Computed values

| crystal | space group | theory | result |
|---|---|---|---|
| Ca2Cu4SnGe3 | P-4m2 | r2SCAN | imaginary dielectric function ε2 (interband only) at 0.5 eV 57; imaginary dielectric function ε2 (interband only) at 0.75 eV 30; imaginary dielectric function ε2 (interband only) at 1 eV 18; imaginary dielectric function ε2 (interband only) at 1.25 eV 18; imaginary dielectric function ε2 (interband only) at 1.5 eV 19; imaginary dielectric function ε2 (interband only) at 2 eV 7.6 |
| BiScSe | P4/nmm | r²SCAN+rVV10 | imaginary dielectric function ε2 (interband only) at 0.5 eV 10; imaginary dielectric function ε2 (interband only) at 0.75 eV 18; imaginary dielectric function ε2 (interband only) at 1 eV 10; imaginary dielectric function ε2 (interband only) at 1.25 eV 13; imaginary dielectric function ε2 (interband only) at 1.5 eV 19; imaginary dielectric function ε2 (interband only) at 2 eV 9.8 |
| NiAgIn4 | P4/mmm | r2SCAN | imaginary dielectric function ε2 (interband only) at 3 eV 9.1; imaginary dielectric function ε2 (interband only) at 5 eV 4.2 |
| Ta3NiC | Cmcm | r2SCAN | imaginary dielectric function ε2 (interband only) at 0.5 eV 59; imaginary dielectric function ε2 (interband only) at 0.75 eV 48; imaginary dielectric function ε2 (interband only) at 1 eV 32; imaginary dielectric function ε2 (interband only) at 1.25 eV 24; imaginary dielectric function ε2 (interband only) at 1.5 eV 27; imaginary dielectric function ε2 (interband only) at 2 eV 23 |
| NbAg2Zn3 | P4/mmm | r2SCAN | imaginary dielectric function ε2 (interband only) at 3 eV 16; imaginary dielectric function ε2 (interband only) at 5 eV 7.1 |
| Y5Au4In | P4/mmm | r2SCAN | imaginary dielectric function ε2 (interband only) at 3 eV 9.6; imaginary dielectric function ε2 (interband only) at 5 eV 5.9 |
| ScMoB4 | Immm | r2SCAN | imaginary dielectric function ε2 (interband only) at 0.5 eV 43; imaginary dielectric function ε2 (interband only) at 0.75 eV 26; imaginary dielectric function ε2 (interband only) at 1 eV 19; imaginary dielectric function ε2 (interband only) at 1.25 eV 15; imaginary dielectric function ε2 (interband only) at 1.5 eV 13; imaginary dielectric function ε2 (interband only) at 2 eV 18 |
| Zr3SbS8 | R-3m | r²SCAN+rVV10 | imaginary dielectric function ε2 (interband only) at 3 eV 6.9; imaginary dielectric function ε2 (interband only) at 5 eV 8.3 |